SevenNet-l3i5 (machine-learned potential) run on VKSe2 [C2/c, monoclinic] finished: volume of the unit cell = 480.4 Å³, number of atoms in the cell = 16, volume per atom = 30.03 Å³
PET-OMat-S (machine-learned potential) run on BiNaTe2 [R-3m, rhombohedral] finished: volume of the unit cell (hexagonal axes, 12 atoms) = 403.9 Å³
DFT (r2SCAN) run on WLi2N2 [R3m, rhombohedral] finished: unit-cell volume (hexagonal axes) = 180.0 Å³, number of formula units Z = 3, volume per atom = 12.00 Å³
DFT (r2SCAN) run on AgSi15C16 [I-43m, cubic] finished: volume of the conventional unit cell (64 atoms) = 679.0 Å³